First-principles data

| crystal | theory | remark | valence offset (film less substrate) [eV] | conduction offset (film less substrate) [eV] |
|---|---|---|---|---|
| Fm-3m KF(100) on Pm-3m K3OI(100) | r2SCAN+rVV10 with HSE06 band edges | - | -5.14 | 0.905 |
| hexagonal WS2(0001) on a hexagonal WSe2(0001) substrate | r2SCAN+rVV10 with HSE06 band edges | - | -0.419 | -0.331 |
| orthorhombic V2MoO8(010) on a rhombohedral KPrS2(10-14) substrate | r2SCAN+rVV10 with HSE06 band edges | 4f levels left out | -2.04 | -3.16 |